Computed values

Compound; Symmetry; Theory; μn (∥ c, T = 300 K) [cm²/(V s)]; μe at 300 K (⊥ strained plane) [cm²/(V s)]; Hole mobility μh at 300 K (averaged over directions) [cm²/(V s)]; Hole mobility perpendicular to the c axis at 300 K [cm²/(V s)]; μp (∥ strained plane, avg., 300 K) [cm²/(V s)]
GaBP2; P-4m2; PBEsol on HSE06 bands+SOC; 1765; 1765; 634.8; 589.2; 589.2